* TiCu3 (I4/mmm, No. 139), on the lattice of TiAl3: hybrid DFT (HSE06) magnetic moment 0.25 μB per atom
* iron(III) vanadate (I41md, No. 109): r2SCAN+U largest altermagnetic splitting 0.62 eV, mean altermagnetic splitting 0.106 eV, lead of the best altermagnetic order over the best other 8.5 meV per magnetic atom
* AlPSe (C2/m, No. 12): r2SCAN+rVV10 energy above hull 131 meV/atom, cohesive energy 3.92 eV/atom, density 3.19 g/cm³
* LiCoInF6 (P42nm, No. 102): r2SCAN+U shear modulus 31.5 GPa, Young's modulus 83.1 GPa, Poisson ratio 0.32, density 4.54 g/cm³, hydrostatic bulk modulus 76.5 GPa, universal anisotropy index 1.9
* ordered Hf0.75Zr0.25O2 (P-1, No. 2), valence-band holes: r2SCAN with spin–orbit coupling Seebeck coefficient at 300 K (doping 1e+18 per cm³) 683 μV/K, Seebeck coefficient at 300 K (doping 1e+19 per cm³) 486 μV/K, Seebeck coefficient at 300 K (doping 1e+20 per cm³) 291 μV/K, Seebeck coefficient at 300 K (doping 1e+21 per cm³) 113 μV/K
* Zr2Pt2Ga (C2/c): DFT (r2SCAN) interband ε2 (0.5 eV) 62, interband ε2 (0.75 eV) 48, interband ε2 (1 eV) 44, interband ε2 (1.25 eV) 34, interband ε2 (1.5 eV) 30, interband ε2 (2 eV) 19
* UWO6 (R-3, No. 148): r2SCAN+U electronic permittivity 6.41, lowest optical vibration 97 cm⁻¹, highest vibration at Γ, with the longitudinal shift 956 cm⁻¹, largest principal refractive index 2.56, largest principal Born charge of W 11.51 e
* Mg2Ti3O8 (P63mc, No. 186), nitrogen-on-oxygen substitution (N_O), site 2b at 1/3 2/3 0.79, in the growth that favours it most: r2SCAN with HSE06 band edges (remark: further charges may be stable) formation energy with Fermi level at valence band top (charge +3) -2.42 eV, formation energy with Fermi level at valence band top (charge -1) 3.96 eV
* YPtCu4 (F-43m, No. 216): DFT (r2SCAN) states at the Fermi level per eV per atom of its element (Y 4d) 1.41, states at the Fermi level per eV per atom of its element (Pt 5d) 0.17, states at the Fermi level per eV per atom of its element (Cu 3d) 0.20
* MgPd5Bi (P4/mmm): DFT (r2SCAN) mean Bader charge (Mg) 1.62 e, mean Bader charge (Pd) -0.43 e, mean Bader charge (Bi) 0.56 e
* monoclinic CuF2 (P21/c), at 300 K: DFT (r2SCAN) median speed (heat carriers along the best direction) 2.2 km/s, median lifetime (heat carriers along the best direction) 3.6 ps
* CoAu3Sn6 (P21/c, No. 14): DFT (r2SCAN) sizes of spin moments (with spin-orbit coupling, Co) 0.81 μB